[r2SCAN with HSE06's shift] a-Ti0.37Nb0.33Ga0.3O2.015 (remark: a learned potential made the glass): theoretical Eg (Tauc) = 4.20 eV, refractive index (633 nm) = 2.198
[r2SCAN with HSE06's shift] amorphous As6Ag5Se89 (remark: a learned potential made the glass; this method failed a lab check: Tauc gap, between like materials): theoretical Eg (Tauc) = 1.20 eV
[r2SCAN with HSE06's shift] amorphous Ge40Si23S37 (remark: a learned potential made the glass; this method failed a lab check: Tauc gap, between like materials): theoretical Eg (Tauc) = 1.119 eV
[r2SCAN with HSE06's shift] a-La0.66Si0.15Hf0.13Ba0.06O1.61 (remark: a learned potential made the glass): theoretical Eg (Tauc) = 5.300 eV, refractive index (633 nm) = 1.994
[r2SCAN with HSE06's shift] a-Ta0.61W0.39O2.695 (remark: a learned potential made the glass): theoretical Eg (Tauc) = 4.150 eV, refractive index (633 nm) = 2.046
[r2SCAN with HSE06's shift] amorphous Hf40Si36Al24 oxynitride with 45% N (remark: a learned potential made the glass): theoretical Eg (Tauc) = 3.961 eV, refractive index (633 nm) = 2.084
[r2SCAN with HSE06's shift] a-AlSiOxNy (Al:Si = 60:40, O:N = 90:10) (remark: a learned potential made the glass): theoretical Eg (Tauc) = 5.754 eV, refractive index (633 nm) = 1.664
[r2SCAN with HSE06's shift] amorphous Ge34As30Se36 (remark: a learned potential made the glass; this method failed a lab check: Tauc gap, between like materials): theoretical Eg (Tauc) = 0.947 eV